Ti3VFe4 (P4/mmm) by MACE-MPA-0 (machine-learned potential) => cell volume 101.5 Å³, number of formula units Z 1, volume per atom 12.69 Å³
In3P2As (I4/mmm) by PBEsol => cell volume 251.9 Å³, number of formula units Z 2, volume per atom 21.00 Å³
SiTe3 (P21/c) by r2SCAN+rVV10 => cell volume 531.2 Å³, number of formula units Z 4
Y2Nb2C3 (R-3m) by r²SCAN => cell volume (hexagonal axes) 321.3 Å³, number of formula units Z 3
WMo3S8 (Cm) by r2SCAN+D3(BJ)-ATM => cell volume 435.4 Å³, number of atoms in the cell 24
Zn7Se2Te5 (R3m) by PBEsol0+SOC => cell volume (hexagonal axes, 42 atoms) 1103 Å³
PbZn2O3 (Immm) by AM05 => cell volume (12 atoms) 150.3 Å³
PbMg4S3Se2 (Imm2) by r²SCAN => cell volume (20 atoms) 526.2 Å³, volume per atom 26.31 Å³
KCu2BiCl6 (R-3) by TM => cell volume (hexagonal axes, 30 atoms) 831.4 Å³
rock-salt YN (Fm-3m) by rev-vdW-DF2 => cell volume (Z = 4) 117.5 Å³
face-centered cubic Mg by PBEsol => cell volume (4 atoms) 90.57 Å³, volume per atom 22.64 Å³
PbO2 (Fm-3m) by r2SCAN+rVV10 => cell volume 148.9 Å³, number of atoms in the cell 12